Calculated properties

V3NaO5 (Cmcm) | r²SCAN | unit-cell volume: 365.0 Å³ | number of atoms in the cell: 36
Co2Fe3 (Fmmm) | SOGGA | unit-cell volume (20 atoms): 217.0 Å³
Rb2CrCl5 (P4/mmm) | r²SCAN+U | unit-cell volume (8 atoms): 243.0 Å³
Zn3Hg2Se2Te3 (R3m) | PBEsol+U | unit-cell volume (hexagonal axes, 30 atoms): 840.7 Å³
Pt6Cd2Si (C2/m) | GGA-PBEsol | unit-cell volume: 298.2 Å³ | number of formula units Z: 2
NaZn2AlS4 (I-42m) | GGA-PBEsol | unit-cell volume (Z = 2): 333.0 Å³
SnPbTi2O6 (I4mm) | r²SCAN | unit-cell volume: 265.7 Å³ | number of atoms in the cell: 20 | volume per atom: 13.29 Å³
Ag5Au2 (I4/mmm) | r²SCAN+D3(BJ) | unit-cell volume: 237.3 Å³ | number of formula units Z: 2
MnTiSi2 (Pbam) | r²SCAN | unit-cell volume: 632.2 Å³ | number of atoms in the cell: 48
Mg3Au2Al (Ibam) | r²SCAN | unit-cell volume: 457.9 Å³ | number of formula units Z: 4
FeLiCsS2 (C2/m) | r²SCAN | unit-cell volume (20 atoms): 461.2 Å³
Ta2LiH6 (R-3m) | r²SCAN | unit-cell volume (hexagonal axes, Z = 3): 205.5 Å³